Calculated properties

r2SCAN+rVV10 predicts that Cs3La2AcSe6 [C2/m] has an occupation n_5f per Ac atom of 0.5, a normalized first moment of the occupied Ac 5f projected density of states about the VBM of -1.94 eV, an occupation n_4p per Se atom of 4.9 and a normalized first moment of the occupied Se 4p projected density of states about the VBM of -0.93 eV. r2SCAN+rVV10 predicts that rhombohedral InGeTe [R-3m, no. 166] has an occupation n_5s per In atom of 1.1, a DOS-weighted average of E − E$_F$ over occupied In 5s states of -6.18 eV, an occupation n_5p per In atom of 1.8, an occupation n_4s per Ge atom of 1.3, a DOS-weighted average of E − E$_F$ over occupied Ge 4s states of -9.03 eV and an occupation n_4p per Ge atom of 2.7.